First-principles data

Compound  Symmetry  Theory  Remark  Result
Ag5SiO4  Pnnm  r2SCAN  -  net magnetisation per formula unit 0.00 μB
L21 ErCu2In  -  r2SCAN  4f moments left out  magnetic moment 0.00 μB/formula unit